Q: What does r²SCAN+rVV10 give for NiZrTe<sub>2</sub> in No. 64?
A: The unit cell volume is 794.2 Å³, the number of atoms in the cell is 32 and the volume per atom is 24.82 Å³.

Q: What does PBEsol give for SnTi2N2O in I4mm?
A: The unit cell volume (Z = 2) is 152.2 Å³.

Q: What does r²SCAN+rVV10 give for K<sub>2</sub>ReCl<sub>6</sub> in No. 123?
A: The unit cell volume (9 atoms) is 228.7 Å³ and the volume per atom is 25.41 Å³.

Q: What does r2SCAN give for YSc<sub>2</sub>N in No. 166?
A: The unit cell volume (hexagonal axes) is 238.2 Å³ and the number of formula units Z is 3.

Q: What does r2SCAN give for Cr2MoCN2 in P63mc?
A: The unit cell volume (12 atoms) is 112.4 Å³.

Q: What does LDA give for B4PAsSb2 in R3m?
A: The unit cell volume (hexagonal axes) is 359.5 Å³ and the number of formula units Z is 3.

Task: estimate the r2SCAN result for Y<sub>3</sub>Mg<sub>2</sub>Tl in No. 164.
Answer: unit cell volume (Z = 1) 163.1 Å³ and volume per atom 27.19 Å³

Q: What does r²SCAN+U give for low-cristobalite AlPO<sub>4</sub>?
A: The unit cell volume (Z = 4) is 352.8 Å³.

Task: estimate the PBEsol result for SrCaMg<sub>4</sub>Al<sub>4</sub>N<sub>8</sub> in No. 1.
Answer: unit cell volume 218.6 Å³, number of formula units Z 1 and volume per atom 12.14 Å³

Task: estimate the r2SCAN result for PdAl in P213.
Answer: unit cell volume (Z = 4) 115.1 Å³

Task: estimate the PBE+U result for EuPt<sub>2</sub>Ge<sub>2</sub> in No. 14.
Answer: unit cell volume (Z = 4) 400.0 Å³

Q: What does r2SCAN give for CdZn<sub>7</sub>S<sub>6</sub>Se<sub>2</sub> in No. 156?
A: The unit cell volume (16 atoms) is 336.5 Å³.

Q: What does r2SCAN give for MnCo4P in Pmn21?
A: The unit cell volume (Z = 2) is 137.4 Å³.

Task: estimate the r2SCAN result for Ag2BeGeSe4 in I-4.
Answer: unit cell volume (Z = 2) 368.1 Å³

Task: estimate the r2SCAN result for YbTaO4 in P2/c.
Answer: unit cell volume (Z = 2) 142.7 Å³

Task: estimate the LAK result for VTa<sub>2</sub>Si<sub>6</sub> in No. 69.
Answer: unit cell volume 508.7 Å³ and number of atoms in the cell 36